compound, symmetry, case, method, result
NaZnSb, P63mc, -, DFT-r2SCAN, density 5.16 g/cm³; energy above competing phases 6 meV/atom; cohesive energy 2.11 eV/atom
thorium tin nitride ThSn3N, #129, spin-restricted, DFT-r2SCAN, density 7.74 g/cm³; cohesive energy 4.80 eV/atom; states at Fermi level 0.246 per eV per atom